Simulation summary

hexagonal Th₂AgSi₃ [P6̄m2] was studied in PBEsol, where its resistivity at 300 K equals 16 μΩ cm.